r2SCAN+rVV10 gives CaZrNi2Sb2 (space group R3m) (remark: doubtful: the gap is so narrow that the bands may be inverted) a direction-averaged hole mass m_h (harmonic mean) of 0.438 m₀.

r²SCAN predicts that CeCrS3 (space group Pnma) (at 300 K) has a median phonon group velocity (heat-carrying modes, κ_max direction) of 1.9 km s⁻¹ and a median lifetime of heat-carrying phonons along the direction of highest thermal conductivity of 6.5 ps.

r2SCAN+rVV10 with HSE06 band edges gives O substituting for S in barium disulfide (space group C2/c, #15) (in the growth that favours it most) (remark: further charges may be stable) a formation energy at the VBM for charge state +1 of 1.32 eV and a formation energy at the VBM for charge state 0 of 1.93 eV.

r²SCAN predicts that Mg2PN3 (space group Cmc21) (at 600 K) has a lattice contribution to the thermal conductivity parallel to a of 9.9 W/m-K, a lattice thermal conductivity κ_l in the b direction of 12 W/m-K and a κ_ph ∥ c of 14 W/m-K.

r²SCAN predicts that MgAu2ZnGa intermetallic (space group P3m1, #156) has an ε′(633 nm) of -3.1 and an imaginary permittivity ε″ at 633 nm of 26.

r²SCAN gives HfCu4Ag intermetallic (space group F-43m, #216) a distance between nearest copper atoms of 2.43 Å, a NN Cu–Ag separation of 2.86 Å and a NN Hf–Cu separation of 2.86 Å.

HSE predicts that an O interstitial in tetragonal perovskite strontium stannate (remark: further charges may be stable) has a (+/0) CTL above the VBM of 0.37 eV, a (+/0) CTL below the CBM of 3.11 eV, a (0/2-) CTL above the VBM of 3.10 eV and a (0/2-) CTL below the CBM of 0.37 eV.

r²SCAN gives RbLiRe2O8 (space group C2/m) an E_hull of 48 meV/atom, an atomization energy per atom of 5.32 eV/atom, a calculated density of 4.71 g cm⁻³ and a spin-orbit-corrected formation energy per atom of -1.965 eV/atom.

r²SCAN predicts that potassium copper phosphide (K3Cu3P2) (space group R-3m, #166) has a mean atoms-in-molecules (AIM) basin volume for K of 21.3 Å^3, a mean atoms-in-molecules (AIM) basin volume for Cu of 19.2 Å^3 and a mean atoms-in-molecules (AIM) basin volume for P of 31.8 Å^3.

r²SCAN gives Sr3Au2Zn4 (space group C2/m) a density of states at the Fermi level of 0.60 per eV per atom.

r²SCAN predicts that strontium lanthanum silicide (Sr2La3Si7) (space group P-62m, #189) has a number of 5d electrons per lanthanum atom in filled states of 2.4, a lanthanum 5d band centre (filled states only, Fermi level at zero) of -2.33 eV, a number of 4f electrons per lanthanum atom in filled states of 0.2, a lanthanum 4f band centre (filled states only, Fermi level at zero) of -1.78 eV, a number of 3p electrons per silicon atom in filled states of 3.0 and a silicon 3p band centre (filled states only, Fermi level at zero) of -3.09 eV.

r2SCAN+rVV10 gives francium yttrium selenide (FrYSe4) (space group P4/nbm, #125) a valence-band separation E_v1 − E_v2 of 0.73 eV.

HSE predicts that Rb3NiO2 (space group P41212) has a calculated direct gap E_g^dir of 2.77 eV.

PET-OMat-S (machine-learned potential) gives Mg6AgZn (space group I4/mmm) a bulk modulus K of 40 GPa.

r²SCAN predicts that LaCo (space group P63/mmc) has an elastic modulus c11 of 92.6 GPa, an elastic modulus c12 of 52.2 GPa, an elastic modulus c13 of 23.0 GPa, an elastic modulus c33 of 142 GPa and an elastic modulus c44 of 15.9 GPa.

r2SCAN+rVV10 predicts that Ag(001) bonded to Sr-terminated SrMoO3(001) (cubic perovskite type) has a W_sep of 0.98 J/m2, an adhesion work (no more than twice the surface energy of the metal) of 0.98 J/m2 and an equilibrium wetting angle θ_eq of 104 °.